Within DFT (r2SCAN), YAgSeS [P3m1, no. 156] (biaxial ε∥ = +1%, (0001) plane) is found to have a lowest Γ-point phonon frequency excluding acoustic modes (imaginary reported as negative) of 12.20 cm^-1, an orientationally averaged electronic relative permittivity εr,∞ of 6.598, a direction-averaged n(0) of 2.569 and a ne − no of -0.039.
Within hybrid DFT (HSE06), Ba3RuFe2O9 [P-3m1, no. 164] is found to have an E_form of -2.00 eV/atom.
Sc4Ga3Sn [Imm2] was studied in r2SCAN with the coupling to phonons, where its linear specific heat coefficient at the r2SCAN level equals 17.06 mJ/(mol K²).
Mg2HgZn2O5 [R3m, no. 160] was studied in HSEsol, where its calculated bandgap energy equals 1.11 eV.
Pnma Co2Si(001) on top of P6_3/mmc CuAlO2(11-20) was studied in r2SCAN+rVV10 with HSE06 band edges (remark: this method failed a lab check: a barrier's change between two metals on one substrate), where its n-SBH equals 2.09 eV and its p-SBH equals 1.41 eV.
C12H4F4Cl2O2 [P-1, no. 2] (under 4 GPa) was studied in DFT-LDA, where its V/N equals 9.5 A^3/atom.
Vanadium incorporated on the Ta sublattice in Sr4Ta2O9 [P6_3/m, no. 176] (in the growth regime where the defect forms most readily) was studied in r2SCAN with HSE06 band edges (remark: further charges may be stable), where its E_f(q = +1, EF = E_VBM) equals -0.31 eV, its E_f(q = -1, EF = E_VBM) equals 4.89 eV, its E_f(q = -2, EF = E_VBM) equals 9.90 eV and its E_f(q = -3, EF = E_VBM) equals 15.06 eV.
Within DFT (r2SCAN), CdZnGe2As4 [I-4, no. 82] is found to have a mn* parallel to the (001) plane of 0.038 mₑ and a me* along c of 0.033 mₑ.
Sr2PdPt3Sb4 [P-4m2, no. 115] was studied in DFT (r2SCAN), where its real part of the dielectric constant at a wavelength of 633 nm equals -4.3 and its dielectric loss factor ε″ at 633 nm wavelength equals 8.9.
Pnma GeS(100) with a P2_1/c SrNb2O6(101) overlayer was studied in r2SCAN+rVV10, where its work of separation W_sep equals 0.37 J/m², its closest atomic contact across the interface equals 1.97 Å and its interfacial dipole energy equals 0.61 eV.
BaLa2(TeO6)(O2) [P-1, no. 2] was studied in r2SCAN shifted to the HSE06 gap, where its photon energy at which the direct absorption coefficient reaches 1 μm⁻¹ equals 5.37 eV, its calculated optical absorption onset relative to Eg equals 1.10 eV, its photon energy at which the direct absorption coefficient reaches 10 μm⁻¹ equals 6.10 eV, its coefficient of direct absorption for 589 nm light equals 0.00 per μm and its photovoltaic efficiency limit of a 0.5 μm film from direct optical transitions equals 0.0 %.
BaRuZn2Ga [P4/mmm, no. 123] was studied in DFT (r2SCAN), where its E_form equals -0.34 eV/atom.